DFT results

crystal; space group; functional; remark; result
Ag6PtPd5; Immm, no. 71; r2SCAN; -; "volume of the conventional unit cell 384.5 Å³; number of formula units Z 2; volume per atom 16.02 Å³"
Pt4Cr2Ge; I4/mmm, no. 139; PBE; -; "volume of the unit cell 218.1 Å³; number of atoms in the cell 14"
iridium diphosphide (IrP2); P21/c, no. 14; r2SCAN+rVV10; -; "cell volume (12 atoms) 182.0 Å³; volume per atom 15.17 Å³"
KTl2F7; Cmmm; PET-MAD-S 1.6 (machine-learned potential); -; "cell volume V (20 atoms) 328.9 Å³; volume per atom 16.45 Å³"
CuPt; Cmmm, no. 65; PBEsol; -; "unit cell volume (Z = 8) 212.8 Å³; volume per atom 13.30 Å³"
Rh2TaHf3; P4/mmm, no. 123; r2SCAN; -; "unit cell volume 108.2 Å³; number of formula units Z 1"
Ru2Pt3; R-3m; BEEF-vdW; -; "unit-cell volume (hexagonal axes, Z = 3) 227.0 Å³; volume per atom 15.13 Å³"
CrO2; I4/m; r2SCAN+U; -; unit cell volume (24 atoms) 280.3 Å³
Fe2GdAsN; Cmcm, no. 63; r2SCAN; -; "unit cell volume 286.0 Å³; number of atoms in the cell 20"
YAsTe; P4/nmm; HSE06; -; "cell volume V 149.3 Å³; number of formula units Z 2"
In4Zn3MgBa2; P-4m2, no. 115; r2SCAN; -; volume of the unit cell (10 atoms) 264.2 Å³
Mn8NbHf3; P3m1, no. 156; r2SCAN; -; "unit-cell volume 187.3 Å³; number of atoms in the cell 12"
TiCoCuAl; Pmmm; EAM (force field); doubtful: it relaxed to a cell whose proportions differ from the given one's by over 8%; "conventional cell volume 57.24 Å³; number of formula units Z 1"
PbSiTeO6; P312, no. 149; HSE06; -; "unit cell volume (Z = 1) 117.7 Å³; volume per atom 13.08 Å³"
CuYLa2O5; P21/m, no. 11; r2SCAN; -; "cell volume V 289.1 Å³; number of formula units Z 2"
Al4IrTi; Cmmm, no. 65; LDA; -; "unit cell volume 213.8 Å³; number of formula units Z 2; volume per atom 17.82 Å³"